Calculated properties

| Compound | Space group | Functional | Mean free path of conduction electrons at 300 K with the r2SCAN meta-GGA [nm] |
|---|---|---|---|
| Re2TiW | Fm-3m | phonons alone in r²SCAN, at 300 K | 25.1 |